Calculated properties

Within r²SCAN, a neutral Mg vacancy (V_Mg) (site 2 of 2) in Mg3Pt12Bi intermetallic [#123] (32-atom cell) is found to have an average outward breathing displacement of the defect's nearest neighbours of -0.054 Å and a maximum host-atom displacement of 0.206 Å.